First-principles data

NbMoN2 in P-3m1 was studied in PET-OMAD-S (machine-learned potential) (remark: doubtful: the cell's symmetry or starting geometry may have kept it from a lower structure), where its unit cell volume (Z = 1) equals 40.79 Å³.
Na3WO4Cl in P4/nmm was studied in HSEsol, where its volume of the unit cell (18 atoms) equals 293.4 Å³ and its volume per atom equals 16.30 Å³.
Mg3Sb2O8 in No. 166 was studied in HSE, where its unit cell volume (hexagonal axes, 39 atoms) equals 466.7 Å³.
Rb2TlPa3Se8 in No. 8 was studied in r²SCAN+rVV10, where its unit cell volume (28 atoms) equals 978.9 Å³.
Within rev-vdW-DF2, AgGaSTe in No. 24 is found to have a unit cell volume of 419.4 Å³ and a number of atoms in the cell of 16.
PtAg in No. 187 was studied in r²SCAN, where its unit cell volume (2 atoms) equals 32.20 Å³.
Within r²SCAN, Ga3AlP3N in No. 25 is found to have a cell volume V (8 atoms) of 139.9 Å³.
Within SevenNet-0 (machine-learned potential), InB2NAsP in No. 6 is found to have a conventional cell volume of 169.7 Å³ and a number of atoms in the cell of 12.
Within r²SCAN, Rb4BrF3 in No. 166 is found to have a volume of the conventional unit cell (hexagonal axes, 24 atoms) of 628.3 Å³.
AgTa3O8 in P21/c was studied in r²SCAN, where its conventional cell volume (Z = 4) equals 598.6 Å³.
Within r²SCAN, Ba2NiReO6 in No. 225 is found to have a unit-cell volume of 521.6 Å³, a number of formula units Z of 4 and a volume per atom of 13.04 Å³.
Within GGA-PBEsol, Pr2Sn2O5S2 in No. 139 is found to have a unit cell volume (22 atoms) of 370.0 Å³.
SbB2N3 in No. 8 was studied in GGA-PBE, where its unit cell volume equals 364.6 Å³ and its number of atoms in the cell equals 24.
K3Ta2BS11 in Cc was studied in r²SCAN+rVV10, where its volume of the unit cell (68 atoms) equals 1641 Å³.
Within MACE-MPA-0 (machine-learned potential), ZrHfO4 in No. 115 is found to have a unit cell volume of 69.20 Å³, a number of atoms in the cell of 6 and a volume per atom of 11.53 Å³.
Within r²SCAN, Sc2Re in R-3m is found to have a unit-cell volume (hexagonal axes) of 550.8 Å³ and a number of atoms in the cell of 27.